DFT results

YZnGa₂ (P4/mmm, No. 123) was studied in DFT (PBEsol), where its lowest optical phonon at the zone centre (negative if imaginary) equals 79.50 cm⁻¹.

Within r2SCAN meta-GGA, Ni₄Pd₅Ag (P4/mmm, No. 123) is found to have a reflectance (450 nm) of 62 %, a reflectance (550 nm) of 66 %, a reflectance (633 nm) of 70 % and a reflectance (650 nm) of 70 %.

Within r²SCAN+rVV10, 6R-PbI2 (R-3m) is found to have an electron density of states mass of 0.54 m_e, an effective density of conduction states at 300 K of 9.9e+18 per cm³, a distance to the next conduction band of 0.82 eV, a hole mass of 1.0 m_e, a hole density of states mass of 1.1 m_e and an effective density of valence states at 300 K of 3e+19 per cm³.

P-type carriers in CaLaNS (R3m, No. 160) was studied in r²SCAN with spin–orbit coupling, where its highest power factor over relaxation time (300 K) equals 28 ×10¹⁰ W/(m K² s), its highest power factor over relaxation time (600 K) equals 43 ×10¹⁰ W/(m K² s) and its highest power factor over relaxation time (900 K) equals 47 ×10¹⁰ W/(m K² s).

Zn₂MnV₃O₈ (C2/m, No. 12) was studied in HSE06 hybrid DFT, where its sizes of the largest moments within atomic spheres (Mn) equals 3.39 μB and its sizes of the largest moments within atomic spheres (V) equals 1.51 μB.

Within HSE06 hybrid DFT, CdSr₂RhO₅ (Immm, No. 71) (biaxially strained by -2.25% in the (001) plane, cell otherwise fixed) (remark: doubtful: the k-mesh, or the interpolation on it, may be too coarse) is found to have a density of states within about 0.2 eV of the Fermi level of 0.083 states/eV per atom.

Within r2SCAN meta-GGA, the (10-10) surface of TmRhSn (P-62m) (ending in half a plane of TmRhSn over Sn) is found to have a tensile surface stress averaged over directions of 1.0 N/m.

SrTe₂ (C2/c, No. 15) was studied in r²SCAN+rVV10 shifted to the HSE06 gap, where its refractive index at long wavelengths equals 4.22, its electronic permittivity equals 17.8, its birefringence at long wavelengths equals 3.609, its birefringence at 589 nm equals 1.313, its onset of direct absorption at 1 per μm equals 0.81 eV and its theoretical onset above band gap equals 0.12 eV.